DFT results

formula, space group, case, method, result
anticotunnite cesium sulfide, -, -, r²SCAN+U+rVV10, elastic shear modulus 7 GPa; Young modulus 19 GPa
BaCa3Ni, Pmn21, -, r²SCAN+rVV10, unscreened Drude plasma energy 1.74 eV; minimum unscreened ħω_p over polarizations 1.51 eV; lowest plasmon excitation energy 4.78 eV; photon-energy span of the clear window above the plasmon 0.00 eV; plasmonic FOM (−Re ε/Im ε) at 633 nm 0.72; α_s (opaque sample) 37 %
"I4/mcm Hf2Si(001) on Fm-3m TiC(100), fit 2", -, -, r²SCAN+rVV10, work of separation per unit area 3.89 J/m^2; minimum interfacial distance 2.18 angstrom; work function of Hf2Si minus that of TiC -0.391 eV
Ti2MoC, C2/m, -, r2SCAN, ρ 6.391 g cm⁻³; average nearest-neighbor distance ⟨d_NN⟩ 2.224 angstrom; lattice parameter a 5.046 angstrom; length of lattice vector b 3.113 angstrom; lattice constant c 6.965 angstrom; lattice angle β of the conventional cell 104.6 degrees
La5Ir2Ge5, C2/m, 193Ir Mössbauer resonance, r2SCAN, δ(Ir) relative to metallic Ir 0.96 mm/s
Rb2NaYbF6, R-3, -, r2SCAN, average Bader charge of Rb 0.91 e; average Bader charge of Na 0.90 e; average Bader charge of Yb 2.28 e; average Bader charge of F -0.83 e
BaZrAs2O8, P-3, -, PBEsol, V/N 15.7 Å^3/atom
Li7UO6, R3, -, r²SCAN+U, F_vib(50 K) 72 meV per atom; F_vib(100 K) 71 meV per atom; F_vib(200 K) 64 meV per atom; F_vib(298 K) 51 meV per atom; F_vib(600 K) -24 meV per atom; F_vib(1000 K) -178 meV per atom
ordered TaAs0.5P0.5, R3m, -, MACE-MPA-0 (machine-learned potential), lowest Γ-point phonon frequency excluding acoustic modes (imaginary reported as negative) 88.23 cm⁻¹
ordered Sn0.75Ge0.25Te, P2/c, -, HSE06, calculated bandgap energy 0.20 eV
Na2HgOCl2, Cmcm, -, r²SCAN+rVV10, ΔE_hull 89 meV per atom; cohesive energy E_c 2.91 eV/atom; ρ 3.93 g cm⁻³; ΔE_f with SOC -1.494 eV/atom
ordered ZrTe0.5S1.5, C2/m, conduction electrons, HSE06 + spin-orbit coupling, Seebeck coefficient α for a doping density of 1e+18/cm³ at 300 K -583 μV K⁻¹; Seebeck coefficient α for a doping density of 1e+19/cm³ at 300 K -388 μV K⁻¹; Seebeck coefficient α for a doping density of 1e+20/cm³ at 300 K -199 μV K⁻¹; Seebeck coefficient α for a doping density of 1e+21/cm³ at 300 K -76 μV K⁻¹